Computed values

Hf<sub>2</sub>OsRhP<sub>2</sub> (P2<sub>1</sub>/m) by DFT-r2SCAN -> density 13.13 g/cm³, energy above competing phases 11 meV/atom, cohesive energy 6.64 eV/atom, states at Fermi level 0.39 per eV per atom
BaZnTl (P63/mmc) by DFT-r2SCAN -> density 7.21 g/cm³, energy above competing phases 62 meV/atom, cohesive energy 2.22 eV/atom, states at Fermi level 0.21 per eV per atom
TaV<sub>2</sub>Si (P4<sub>2</sub>/mmc) by DFT-r2SCAN -> density 9.06 g/cm³, cohesive energy 5.86 eV/atom, states at Fermi level 1.10 per eV per atom
Li<sub>5</sub>AuO<sub>4</sub> (C2/m) by DFT-r2SCAN -> density 4.83 g/cm³, energy above competing phases -16 meV/atom, cohesive energy 3.93 eV/atom